First-principles data

At the r²SCAN level, Cu8GdYb3 in P-4m2, tetragonal (remark: 4f moments left out; another spin order may be lower) shows a magnetic moment of 7.55 μB/formula unit. According to r²SCAN+rVV10, AsBrFe2 in P-6m2, hexagonal (remark: another spin order may be lower) has a net magnetic moment per formula unit of 5.43 μB. At the r²SCAN+rVV10 level, C10H12Br2CuN4O2 in P-1, triclinic shows a total spin moment of 0.00 μB/formula unit. At the r²SCAN level, BaNa2O7Ta2 in I4mm, tetragonal shows a total spin moment per formula unit of 0.00 μB. At the r²SCAN level, H3NiV in Cmcm, orthorhombic shows a net magnetic moment of 0.00 μB/formula unit. According to WC, Mn2PtNi9 in P-3m1 (remark: another spin order may be lower) has a net magnetic moment of 12.57 μB/formula unit. According to r²SCAN, MgO5SbSc in P-1, triclinic has a magnetic moment of 0.00 μB/formula unit. At the rev-vdW-DF2 level, hexagonal ReB2 in P63/mmc shows a net moment per formula unit of 0.00 μB.